YAlF$_6$ (space group R$\bar{3}$) by r2SCAN -> low-frequency dielectric constant 5.5
GaAl$_2$P$_3$ (space group I$\bar{4}$m2), (100) plane strained biaxially by -1% by PBEsol -> low-frequency dielectric constant 11.1
LaThTaO6 (space group P321) by r2SCAN -> low-frequency dielectric constant 23.4
Ga$_3$AlN$_4$ (space group P3m1) by PBE -> low-frequency dielectric constant 10.3